{"formula": "Al1 As1 Ca2 Ge1", "sg": "P-1", "case": "V_As^0, 30-atom cell, from the pure elements", "xc": "PET-OMAD-S (machine-learned potential)", "energy of formation [eV]": 2.7}
{"formula": "Li1 Pb2 Y1", "sg": "P4/mmm", "xc": "r2SCAN", "shortest Li–Pb bond length [angstrom]": 3.26, "shortest Y–Pb bond length [angstrom]": 3.26}
{"formula": "RbAgPb2Br6", "sg": "R3", "xc": "r2SCAN", "bandgap (r2SCAN, SOC not included) [eV]": 2.99}
{"formula": "Br2 Cl4 K2 Te1", "sg": "I4/m", "xc": "r2SCAN", "bandgap (r2SCAN, SOC not included) [eV]": 2.52}